## Co4PSi3Y2 (P4mm)
DFT (r2SCAN) results
E_above_hull: 9 meV atom⁻¹
E_coh per atom: 5.29 eV atom⁻¹
density of states at the Fermi energy: 0.44 per eV per atom
bare electronic specific heat coefficient γ: 10.4 mJ/(mol K²)
theoretical density: 6.15 g cm⁻³

## Ge3PdSr3 (C2/m)
DFT (r2SCAN) results
E_above_hull: 20 meV atom⁻¹
E_coh per atom: 3.75 eV atom⁻¹
density of states at the Fermi energy: 0.38 per eV per atom
bare electronic specific heat coefficient γ: 6.30 mJ/(mol K²)
theoretical density: 5.23 g cm⁻³

## BLa2Pd6Sb (R-3m)
DFT (r2SCAN) results
E_above_hull: 27 meV atom⁻¹
E_coh per atom: 4.91 eV atom⁻¹
density of states at the Fermi energy: 0.27 per eV per atom
bare electronic specific heat coefficient γ: 6.5 mJ/(mol K²)
theoretical density: 8.95 g cm⁻³
heat of formation with spin-orbit effects included: -0.787 eV atom⁻¹

## In6IrMg12 (R-3)
DFT (r2SCAN) results
E_above_hull: 71 meV atom⁻¹
E_coh per atom: 2.33 eV atom⁻¹
density of states at the Fermi energy: 0.31 per eV per atom
bare electronic specific heat coefficient γ: 14.1 mJ/(mol K²)
theoretical density: 4.70 g cm⁻³
heat of formation with spin-orbit effects included: -0.111 eV atom⁻¹

## CrTi (P21/m)
DFT (r2SCAN) results
E_above_hull: 76 meV atom⁻¹
E_coh per atom: 4.01 eV atom⁻¹
density of states at the Fermi energy: 0.67 per eV per atom
bare electronic specific heat coefficient γ: 3.16 mJ/(mol K²)
theoretical density: 5.58 g cm⁻³

## Co3CuMg2 (R-3m)
DFT (r2SCAN) results
E_above_hull: 71 meV atom⁻¹
E_coh per atom: 3.56 eV atom⁻¹
density of states at the Fermi energy: 0.66 per eV per atom
bare electronic specific heat coefficient γ: 9.36 mJ/(mol K²)
theoretical density: 5.94 g cm⁻³

## Ge4Pt3Rh (Pm)
DFT (r2SCAN) results
E_above_hull: 0.0 meV atom⁻¹
E_coh per atom: 5.28 eV atom⁻¹
density of states at the Fermi energy: 0.27 per eV per atom
bare electronic specific heat coefficient γ: 5.12 mJ/(mol K²)
theoretical density: 12.69 g cm⁻³
heat of formation with spin-orbit effects included: -0.502 eV atom⁻¹

## CrSe4Ta4 (Pbam)
r2SCAN+rVV10 results
E_above_hull: 37 meV atom⁻¹
E_coh per atom: 5.99 eV atom⁻¹
density of states at the Fermi energy: 0.17 per eV per atom
bare electronic specific heat coefficient γ: 3.51 mJ/(mol K²)
theoretical density: 8.99 g cm⁻³
heat of formation with spin-orbit effects included: -0.666 eV atom⁻¹

## ordered Sc3In1.5Al0.5 (P21/m)
DFT (r2SCAN) results
E_above_hull: 56 meV atom⁻¹
E_coh per atom: 3.93 eV atom⁻¹
density of states at the Fermi energy: 0.57 per eV per atom
bare electronic specific heat coefficient γ: 6.70 mJ/(mol K²)
theoretical density: 4.80 g cm⁻³

## Cu3S2Te2Ti (Cmm2)
DFT (r2SCAN) results
E_above_hull: 62 meV atom⁻¹
E_coh per atom: 3.93 eV atom⁻¹
density of states at the Fermi energy: 0.49 per eV per atom
bare electronic specific heat coefficient γ: 9.28 mJ/(mol K²)
theoretical density: 5.08 g cm⁻³
heat of formation with spin-orbit effects included: -0.579 eV atom⁻¹

## Ge6Ir7Mg4 (Im-3m)
DFT (r2SCAN) results
E_above_hull: 0.0 meV atom⁻¹
E_coh per atom: 5.18 eV atom⁻¹
density of states at the Fermi energy: 0.40 per eV per atom
bare electronic specific heat coefficient γ: 16.1 mJ/(mol K²)
theoretical density: 11.77 g cm⁻³
heat of formation with spin-orbit effects included: -0.470 eV atom⁻¹

## Sc4Pd3Sn (R-3m)
DFT (r2SCAN) results
E_above_hull: 38 meV atom⁻¹
E_coh per atom: 4.80 eV atom⁻¹
density of states at the Fermi energy: 0.65 per eV per atom
bare electronic specific heat coefficient γ: 12.32 mJ/(mol K²)
theoretical density: 6.75 g cm⁻³
heat of formation with spin-orbit effects included: -0.835 eV atom⁻¹